We ran r2SCAN on Ba5BiSbO2 (Cm) and found that its cell volume V (Z = 2) is 623.1 Å³ and its volume per atom is 34.62 Å³.
We ran PBEsol on SrCu2Si2 (Fmmm) and found that its unit cell volume is 337.6 Å³ and its number of atoms in the cell is 20.
We ran PET-MAD-S 1.6 (machine-learned potential) on Zr3Ga (Pm-3m) and found that its unit-cell volume is 81.89 Å³ and its number of formula units Z is 1.
We ran r2SCAN on Mg2VRh3 (Cmmm) and found that its volume of the unit cell is 343.0 Å³ and its number of formula units Z is 4.
We ran PBE on Sr2TiHfO6 (P4/mmm) and found that its unit cell volume is 132.6 Å³ and its number of atoms in the cell is 10.
We ran vdW-DF3-opt1 on famatinite Cu3SbS4 (I-42m) and found that its cell volume V (Z = 2) is 307.1 Å³.
We ran r2SCAN on beta-mercury sulfide and found that its volume of the conventional unit cell is 208.3 Å³ and its number of atoms in the cell is 8.
When Cs2Pb2Cl3IBr2 (Pmm2) is calculated with r2SCAN, the cell volume is 407.3 Å³ and the number of formula units Z is 1.
When Li3Y3Sb4 (I-43d) is calculated with r2SCAN+rVV10, the unit cell volume (40 atoms) is 910.8 Å³ and the volume per atom is 22.77 Å³.
When Ta3VS10 (P-4) is calculated with PBEsol, the unit-cell volume is 310.1 Å³ and the number of formula units Z is 1.
When PdTe2 (Pa-3) is calculated with LDA, the unit cell volume (Z = 4) is 281.9 Å³ and the volume per atom is 23.49 Å³.
When WCoPt2 (I4/mmm) is calculated with revTPSS, the unit cell volume is 111.0 Å³ and the number of formula units Z is 2.
When ordered SrZr0.25Ti0.75O3 (Pmmm) is calculated with rigid-ion Morse (force field), the cell volume V (20 atoms) is 253.4 Å³.
We ran r2SCAN+D4 on Y3C (Immm) and found that its volume of the unit cell is 206.7 Å³ and its number of formula units Z is 2.
When Mg4CdHgO6 (P2/m) is calculated with PET-OMat-S (machine-learned potential), the unit-cell volume (12 atoms) is 134.2 Å³.
When ordered In0.5Ga0.5AlSe3 (Pm) is calculated with PBEsol, the unit cell volume is 258.4 Å³, the number of atoms in the cell is 10 and the volume per atom is 25.84 Å³.